First-principles data

We ran r2SCAN meta-GGA on Ir1 Zn13 [C2/m] and found that its 44 component of the elastic stiffness tensor in Voigt notation is 53.0 GPa, its 55 component of the elastic stiffness tensor in Voigt notation is 46.4 GPa, its 66 component of the elastic stiffness tensor in Voigt notation is 69.7 GPa, its 15 component of the elastic stiffness tensor in Voigt notation is 0.8 GPa, its 25 component of the elastic stiffness tensor in Voigt notation is -2.8 GPa and its 35 component of the elastic stiffness tensor in Voigt notation is 14.7 GPa. When BaZnOTe [P3m1] is calculated with r²SCAN+rVV10 shifted to the HSE06 gap, the n∞ is 2.38, the high-frequency relative permittivity is 5.65, the index of refraction at 589 nm is 2.54, the long-wavelength birefringence is 0.293, the birefringence (λ = 589 nm) is 0.400 and the Abbe number (νd) is 10. When Cu2 Hg1 Se3 Sn1 Te1 [Cm] is calculated with r²SCAN+rVV10, the computed VBM–CBM gap is 0.00 eV. We ran HSE06 + spin-orbit coupling on As4 Sr3 [Fdd2] and found that its S_undoped(600 K) is -513 uV/K and its S_undoped(900 K) is -374 uV/K. We ran HISS on Ba1 Cd1 In3 [I-4m2] (under uniaxial strain of +2% in the [100] direction, other dimensions fixed) and found that its density of states N(E) averaged over approximately EF ± 0.2 eV is 0.269 states/eV per atom, its E_strained − E_unstrained is 2.702 meV per atom and its uniaxial stress (tension positive) is 1.435 GPa. When Al1 As3 In5 Sb3 [P3m1] is calculated with vdW-DF3-opt2, the mean atomic volume is 31.2 Å^3/atom. When Er(IO3)3·2H2O [P-1] is calculated with r²SCAN+rVV10, the effective mass mn* for electrons 13° away from [10−1] is 1.4 m0, the effective mass mn* for electrons 9° away from [101] is 6.2 m0 and the me* at 10° from the (010) plane normal is 7.7 m0. When interstitial O in Li4GeO4 [Cmcm] is calculated with r²SCAN with HSE06 band edges (remark: further charges may be stable), the number of unpaired electrons per defect of charge +1 is 1, the number of unpaired electrons per defect of charge 0 is 0.00 and the number of unpaired electrons per defect of charge -2 is 0.00.